Computed values

With DFT-r2SCAN, we obtain for the 119Sn Mössbauer spectrum of TiCoRuSn (F-43m) an isomer shift at Sn nuclei (CaSnO₃ or SnO₂ standard) of 1.18 mm/s, a tin quadrupole splitting Δ of -0.01 mm/s, a tin electric field gradient (Vzz) of 0.08 ×10²¹ V/m² and an EFG asymmetry parameter η at the Sn site of 0.00.
With r2SCAN+rVV10, we obtain for the 119Sn Mössbauer spectrum of CsBiSnSe4 (P21/m) an isomer shift at Sn nuclei (CaSnO₃ or SnO₂ standard) of 1.50 mm/s, a tin quadrupole splitting Δ of 0.50 mm/s, a tin electric field gradient (Vzz) of -5.47 ×10²¹ V/m² and an EFG asymmetry parameter η at the Sn site of 0.84.
With DFT-r2SCAN, we obtain for the 119Sn Mössbauer spectrum of Au₃SnSb₂ (I4/mmm) an isomer shift at Sn nuclei (CaSnO₃ or SnO₂ standard) of 2.59 mm/s, a tin quadrupole splitting Δ of -0.80 mm/s, a tin electric field gradient (Vzz) of 9.68 ×10²¹ V/m² and an EFG asymmetry parameter η at the Sn site of 0.00.
Calculations on the 119Sn Mössbauer spectrum of La₂Zn₄Al₃Sn (P-4m2) with DFT-r2SCAN yield an isomer shift at Sn nuclei (CaSnO₃ or SnO₂ standard) of 1.83 mm/s, a tin quadrupole splitting Δ of 0.96 mm/s, a tin electric field gradient (Vzz) of -11.6 ×10²¹ V/m² and an EFG asymmetry parameter η at the Sn site of 0.00.